NaTaSb₂O₈ in Cmmm, #65; r2SCAN; electron density of states mass 0.37 m_e; effective density of conduction states at 300 K 5.7e+18 per cm³; distance to the next conduction band 2.47 eV; hole mass 2.3 m_e; hole density of states mass 2.3 m_e; effective density of valence states at 300 K 8.8e+19 per cm³
Fr₄RbBr₅ in Immm, #71; r2SCAN+rVV10; electron density of states mass 0.34 m_e; effective density of conduction states at 300 K 5e+18 per cm³; distance to the next conduction band 1.00 eV; hole mass 5.1 m_e; hole density of states mass 16 m_e; effective density of valence states at 300 K 1.6e+21 per cm³
K₂NaInAs₂ in Ibam, #72; r2SCAN+rVV10; electron density of states mass 0.15 m_e; effective density of conduction states at 300 K 1.5e+18 per cm³; distance to the next conduction band 0.61 eV; hole mass 1.2 m_e; hole density of states mass 2.7 m_e; effective density of valence states at 300 K 1.1e+20 per cm³
C₁₄H₈ClCuN₅O₄ in Cc, #9; r2SCAN+rVV10; electron density of states mass 17 m_e; effective density of conduction states at 300 K 1.8e+21 per cm³; distance to the next conduction band of its spin 0.00 eV; distance to the conduction bottom of the other spin 1.05 eV; hole mass 25 m_e; hole density of states mass 14 m_e
CsMn₂F₆ in Imma, #74; r2SCAN+U; electron density of states mass 0.54 m_e; effective density of conduction states at 300 K 9.9e+18 per cm³; distance to the next conduction band of its spin 0.12 eV; distance to the conduction bottom of the other spin 3.01 eV; hole mass 1.0 m_e; hole density of states mass 0.58 m_e
Tl₂HgVCl₆ in I4/m, #87; r2SCAN+U+rVV10; electron density of states mass 0.45 m_e; effective density of conduction states at 300 K 7.5e+18 per cm³; distance to the next conduction band of its spin 2.37 eV; distance to the conduction bottom of the other spin 0.16 eV; hole mass 5.8 m_e; hole density of states mass 6.0 m_e
Dy₃CoAlS₇ in P6₃, #173; r2SCAN; electron density of states mass 4.2 m_e; effective density of conduction states at 300 K 2.2e+20 per cm³; distance to the next conduction band of its spin 0.49 eV; hole mass 4.8 m_e; hole density of states mass 4.5 m_e; effective density of valence states at 300 K 2.4e+20 per cm³
NbBr₃F₆ in P1̄, #2; r2SCAN+rVV10; electron density of states mass 4.3 m_e; effective density of conduction states at 300 K 2.3e+20 per cm³; distance to the next conduction band 0.01 eV; hole mass 5.8 m_e; hole density of states mass 5.2 m_e; effective density of valence states at 300 K 3e+20 per cm³